Sc8AsPS4 in Amm2 | BEEF-vdW (remark: doubtful: it includes the strain energy of another functional's geometry) | energy of mixing from Sc4AsS2 and Sc4PS2 in the Cmcm structure -1.805 meV/atom